Simulation summary

crystal; symmetry; functional; remark; result
PuSr2Li2N4; C2/m; DFT (r2SCAN); -; E(VB) − E(VB−1) in the spin channel of the valence-band maximum 0.52 eV
ScCuRbCl6; C2; hybrid DFT (HSE06); -; largest unsigned sphere-projected magnetic moment among copper sites 0.67 Bohr magnetons
Mn2MgPbCl8; P2/m; r²SCAN+U+rVV10; -; "calculated minimum vertical gap between the valence and conduction bands 4.08 eV; calculated band gap including spin-orbit coupling 3.48 eV"
P-3m1 Sc2C(01-11) on I4/mmm Pr2O2Te(102); -; r²SCAN+rVV10 with HSE06 band edges; "this method failed a lab check: a barrier's change between two metals on one substrate; 4f levels left out"; "Schottky barrier to the conduction band 0.47 eV; Schottky barrier to the valence band 1.78 eV"